Simulation summary

- Mg$_{2}$Zn$_{2}$S$_{3}$Te in R3m, no. 160, in the unit cell of Mg$_{2}$Cd$_{2}$S$_{3}$Te: revM11 theoretical band gap 6.25 eV